compound; space group; theory; result
MnF4; Cmce; r2SCAN+U; "maximum altermagnetic splitting ΔE_max 0.07 eV; average AM spin splitting 0.015 eV; energy of the lowest non-altermagnetic order relative to the lowest altermagnetic order -0.2 meV per magnetic atom"
NaMn4HO4; I-4; r²SCAN; "maximum altermagnetic splitting ΔE_max 0.41 eV; average AM spin splitting 0.117 eV; energy of the lowest non-altermagnetic order relative to the lowest altermagnetic order 6.4 meV per magnetic atom"
LiFeCl4; P-42c; r2SCAN+rVV10; "maximum altermagnetic splitting ΔE_max 0.30 eV; average AM spin splitting 0.059 eV; energy of the lowest non-altermagnetic order relative to the lowest altermagnetic order 1.2 meV per magnetic atom"
CsFeOS; Ima2; r²SCAN; "maximum altermagnetic splitting ΔE_max 0.23 eV; average AM spin splitting 0.032 eV; energy of the lowest non-altermagnetic order relative to the lowest altermagnetic order 102.1 meV per magnetic atom"
LiCuFe2TeS3; P2221; r²SCAN; "maximum altermagnetic splitting ΔE_max 0.38 eV; average AM spin splitting 0.079 eV; energy of the lowest non-altermagnetic order relative to the lowest altermagnetic order 63.9 meV per magnetic atom"
brownmillerite Ca2FeAlO5; -; r²SCAN; "maximum altermagnetic splitting ΔE_max 0.03 eV; average AM spin splitting 0.007 eV; energy of the lowest non-altermagnetic order relative to the lowest altermagnetic order 3.8 meV per magnetic atom"
Li2Mn2OS2; Cmce; r²SCAN; "maximum altermagnetic splitting ΔE_max 0.77 eV; average AM spin splitting 0.237 eV; energy of the lowest non-altermagnetic order relative to the lowest altermagnetic order 0.3 meV per magnetic atom"
CoFeO3; R3c; r²SCAN; "maximum altermagnetic splitting ΔE_max 0.17 eV; energy of the lowest non-altermagnetic order relative to the lowest altermagnetic order 70.4 meV per magnetic atom"
Na2FeCl4; Pbam; r2SCAN+U+rVV10; "maximum altermagnetic splitting ΔE_max 0.06 eV; average AM spin splitting 0.006 eV; energy of the lowest non-altermagnetic order relative to the lowest altermagnetic order 0.2 meV per magnetic atom"
MnSeO3; Pnma; r2SCAN+U; "maximum altermagnetic splitting ΔE_max 0.10 eV; average AM spin splitting 0.011 eV; energy of the lowest non-altermagnetic order relative to the lowest altermagnetic order 2.6 meV per magnetic atom"
KCoF3; Pm-3m; r2SCAN+U; "maximum altermagnetic splitting ΔE_max 0.06 eV; average AM spin splitting 0.010 eV; energy of the lowest non-altermagnetic order relative to the lowest altermagnetic order 13.5 meV per magnetic atom"
MnCl2; Pbcn; r2SCAN+U+rVV10; "maximum altermagnetic splitting ΔE_max 0.26 eV; average AM spin splitting 0.050 eV; energy of the lowest non-altermagnetic order relative to the lowest altermagnetic order 9.5 meV per magnetic atom"
K4ScCr2F12; Fdd2; r2SCAN+U; "maximum altermagnetic splitting ΔE_max 0.26 eV; average AM spin splitting 0.101 eV"
monoclinic double perovskite La2MnFeO6; -; r2SCAN+U; "maximum altermagnetic splitting ΔE_max 0.14 eV; average AM spin splitting 0.054 eV; energy of the lowest non-altermagnetic order relative to the lowest altermagnetic order 3.1 meV per magnetic atom"
VF4; P21/c; r2SCAN+U; "maximum altermagnetic splitting ΔE_max 0.03 eV; average AM spin splitting 0.012 eV; energy of the lowest non-altermagnetic order relative to the lowest altermagnetic order 0.0 meV per magnetic atom"
LiFe(SeO3)2; I-42d; r2SCAN+U; "maximum altermagnetic splitting ΔE_max 0.11 eV; average AM spin splitting 0.014 eV; energy of the lowest non-altermagnetic order relative to the lowest altermagnetic order 3.1 meV per magnetic atom"
CuCo(TeO3)2; P21/c; r²SCAN; "maximum altermagnetic splitting ΔE_max 0.18 eV; average AM spin splitting 0.022 eV; energy of the lowest non-altermagnetic order relative to the lowest altermagnetic order 1.6 meV per magnetic atom"
Fe2GeS4; Pmn21; r²SCAN; "maximum altermagnetic splitting ΔE_max 0.05 eV; average AM spin splitting 0.012 eV; energy of the lowest non-altermagnetic order relative to the lowest altermagnetic order 4.2 meV per magnetic atom"
perovskite InCrO3; -; r2SCAN+U; "maximum altermagnetic splitting ΔE_max 0.09 eV; average AM spin splitting 0.017 eV; energy of the lowest non-altermagnetic order relative to the lowest altermagnetic order 3.1 meV per magnetic atom"
NaBiCu2O4; Cmcm; r²SCAN; "maximum altermagnetic splitting ΔE_max 0.13 eV; average AM spin splitting 0.020 eV; energy of the lowest non-altermagnetic order relative to the lowest altermagnetic order 3.0 meV per magnetic atom"
Fe2ReO6; P42/mnm; r2SCAN+rVV10; "maximum altermagnetic splitting ΔE_max 0.60 eV; average AM spin splitting 0.107 eV; energy of the lowest non-altermagnetic order relative to the lowest altermagnetic order 40.2 meV per magnetic atom"
Ni2O(SO4); I41/amd; r2SCAN+U; "maximum altermagnetic splitting ΔE_max 0.54 eV; average AM spin splitting 0.116 eV; energy of the lowest non-altermagnetic order relative to the lowest altermagnetic order 0.6 meV per magnetic atom"
Cr3O4; I41/amd; r2SCAN+U; "maximum altermagnetic splitting ΔE_max 0.14 eV; average AM spin splitting 0.030 eV"
wurtzite-derived MnGeN2; -; r²SCAN; "maximum altermagnetic splitting ΔE_max 0.13 eV; average AM spin splitting 0.022 eV; energy of the lowest non-altermagnetic order relative to the lowest altermagnetic order 34.1 meV per magnetic atom"
Ni2(BO3)F; Pna21; r2SCAN+U; "maximum altermagnetic splitting ΔE_max 0.08 eV; average AM spin splitting 0.010 eV; energy of the lowest non-altermagnetic order relative to the lowest altermagnetic order 0.4 meV per magnetic atom"
FeCO3; C2/c; r2SCAN+U; "maximum altermagnetic splitting ΔE_max 0.11 eV; average AM spin splitting 0.025 eV; energy of the lowest non-altermagnetic order relative to the lowest altermagnetic order 0.8 meV per magnetic atom"
LiNi2F5; I41/amd; r2SCAN+U; "maximum altermagnetic splitting ΔE_max 0.38 eV; average AM spin splitting 0.074 eV; energy of the lowest non-altermagnetic order relative to the lowest altermagnetic order 1.8 meV per magnetic atom"
FeSc2CrN4; C2; r2SCAN+rVV10; "maximum altermagnetic splitting ΔE_max 0.55 eV; average AM spin splitting 0.093 eV; energy of the lowest non-altermagnetic order relative to the lowest altermagnetic order 25.6 meV per magnetic atom"
LiTiCl3; F222; r2SCAN+U+rVV10; "maximum altermagnetic splitting ΔE_max 0.04 eV; average AM spin splitting 0.007 eV; energy of the lowest non-altermagnetic order relative to the lowest altermagnetic order 0.5 meV per magnetic atom"
Rb3TaMn2As4; Cm; r2SCAN+rVV10; "maximum altermagnetic splitting ΔE_max 1.07 eV; average AM spin splitting 0.384 eV; energy of the lowest non-altermagnetic order relative to the lowest altermagnetic order -0.1 meV per magnetic atom"
Ni2MnF6; P42/mnm; r2SCAN+U; "maximum altermagnetic splitting ΔE_max 0.15 eV; average AM spin splitting 0.055 eV; energy of the lowest non-altermagnetic order relative to the lowest altermagnetic order 7.1 meV per magnetic atom"
CuFeCl4; P-42c; r2SCAN+rVV10; "maximum altermagnetic splitting ΔE_max 0.21 eV; average AM spin splitting 0.041 eV; energy of the lowest non-altermagnetic order relative to the lowest altermagnetic order 0.4 meV per magnetic atom"